First-principles data

DFT-r2SCAN gives V_Se⁰ in Li2CaGeSe4 (I-42m) a net magnetic moment of the vacancy supercell relative to the pristine supercell of 0.00 μ_B.